First-principles data

Na2S4O6·2H2O (C2) by r²SCAN → vibrational contribution to the entropy at 50 K 41 J/(mol K), vibrational contribution to the entropy at 100 K 119 J/(mol K), vibrational contribution to the entropy at 200 K 256 J/(mol K), vibrational contribution to the entropy at 298 K 362 J/(mol K), vibrational contribution to the entropy at 600 K 592 J/(mol K), vibrational contribution to the entropy at 1000 K 787 J/(mol K)
Ba2ZnSc(BO3)3 (P-1) by r²SCAN → vibrational contribution to the entropy at 50 K 26 J/(mol K), vibrational contribution to the entropy at 100 K 86 J/(mol K), vibrational contribution to the entropy at 200 K 206 J/(mol K), vibrational contribution to the entropy at 298 K 302 J/(mol K), vibrational contribution to the entropy at 600 K 518 J/(mol K), vibrational contribution to the entropy at 1000 K 704 J/(mol K)
β-Mg2Si by r²SCAN → vibrational contribution to the entropy at 50 K 2.7 J/(mol K), vibrational contribution to the entropy at 100 K 16.5 J/(mol K), vibrational contribution to the entropy at 200 K 49.5 J/(mol K), vibrational contribution to the entropy at 298 K 74.7 J/(mol K), vibrational contribution to the entropy at 600 K 124.2 J/(mol K), vibrational contribution to the entropy at 1000 K 161.7 J/(mol K) [lab value: standard entropy = 75.77 J/(mol K) (C1, 298 K)]
K2Mn3V2O8(CO3) (P63/m) by r2SCAN+U → vibrational contribution to the entropy at 50 K 27 J/(mol K), vibrational contribution to the entropy at 100 K 108 J/(mol K), vibrational contribution to the entropy at 200 K 272 J/(mol K), vibrational contribution to the entropy at 298 K 401 J/(mol K), vibrational contribution to the entropy at 600 K 676 J/(mol K), vibrational contribution to the entropy at 1000 K 902 J/(mol K)
LaCo2Ge2 (I4/mmm) by r²SCAN → vibrational contribution to the entropy at 50 K 14.5 J/(mol K), vibrational contribution to the entropy at 100 K 53.5 J/(mol K), vibrational contribution to the entropy at 200 K 119.5 J/(mol K), vibrational contribution to the entropy at 298 K 165.0 J/(mol K), vibrational contribution to the entropy at 600 K 249.0 J/(mol K), vibrational contribution to the entropy at 1000 K 312.5 J/(mol K)
Ca7SnN6 (Ibam) by r²SCAN → vibrational contribution to the entropy at 50 K 20 J/(mol K), vibrational contribution to the entropy at 100 K 80 J/(mol K), vibrational contribution to the entropy at 200 K 214 J/(mol K), vibrational contribution to the entropy at 298 K 323 J/(mol K), vibrational contribution to the entropy at 600 K 545 J/(mol K), vibrational contribution to the entropy at 1000 K 718 J/(mol K)
La2Te2S (Cmc21) by r2SCAN+rVV10 → vibrational contribution to the entropy at 50 K 35.0 J/(mol K), vibrational contribution to the entropy at 100 K 89.0 J/(mol K), vibrational contribution to the entropy at 200 K 163.0 J/(mol K), vibrational contribution to the entropy at 298 K 210.0 J/(mol K), vibrational contribution to the entropy at 600 K 295.5 J/(mol K), vibrational contribution to the entropy at 1000 K 359.0 J/(mol K)
Sr2TaN3 (C2/c) by r²SCAN → vibrational contribution to the entropy at 50 K 15.6 J/(mol K), vibrational contribution to the entropy at 100 K 49.8 J/(mol K), vibrational contribution to the entropy at 200 K 110.4 J/(mol K), vibrational contribution to the entropy at 298 K 156.0 J/(mol K), vibrational contribution to the entropy at 600 K 247.8 J/(mol K), vibrational contribution to the entropy at 1000 K 321.6 J/(mol K)
BeSO4 (I-4) by r²SCAN → vibrational contribution to the entropy at 50 K 4.8 J/(mol K), vibrational contribution to the entropy at 100 K 17.4 J/(mol K), vibrational contribution to the entropy at 200 K 47.4 J/(mol K), vibrational contribution to the entropy at 298 K 75.6 J/(mol K), vibrational contribution to the entropy at 600 K 148.2 J/(mol K), vibrational contribution to the entropy at 1000 K 215.4 J/(mol K) [lab value: standard entropy = 77.9 J/(mol K) (α, tetragonal, 298 K)]
K2SrCeSe4 (P2/m) by r2SCAN+rVV10 → vibrational contribution to the entropy at 50 K 43.2 J/(mol K), vibrational contribution to the entropy at 100 K 128.8 J/(mol K), vibrational contribution to the entropy at 200 K 248.8 J/(mol K), vibrational contribution to the entropy at 298 K 324.8 J/(mol K), vibrational contribution to the entropy at 600 K 462.4 J/(mol K), vibrational contribution to the entropy at 1000 K 564.0 J/(mol K)
Ba2ZnRhO6 (Fm-3m) by r²SCAN → vibrational contribution to the entropy at 50 K 18 J/(mol K), vibrational contribution to the entropy at 100 K 68 J/(mol K), vibrational contribution to the entropy at 200 K 167 J/(mol K), vibrational contribution to the entropy at 298 K 245 J/(mol K), vibrational contribution to the entropy at 600 K 403 J/(mol K), vibrational contribution to the entropy at 1000 K 527 J/(mol K)
Ca2Mg2CuP3 (P63/mmc) by r²SCAN → vibrational contribution to the entropy at 50 K 12.0 J/(mol K), vibrational contribution to the entropy at 100 K 55.2 J/(mol K), vibrational contribution to the entropy at 200 K 147.2 J/(mol K), vibrational contribution to the entropy at 298 K 215.2 J/(mol K), vibrational contribution to the entropy at 600 K 347.2 J/(mol K), vibrational contribution to the entropy at 1000 K 447.2 J/(mol K)